PBEsol gives InGa₃As₄ (Pm, No. 6) a unit cell volume of 191.8 Å³ and a number of formula units Z of 1.

r2SCAN+rVV10 gives BiSn₂S₄ (R3̄m, No. 166) a unit cell volume (hexagonal axes) of 517.0 Å³, a number of atoms in the cell of 21 and a volume per atom of 24.62 Å³.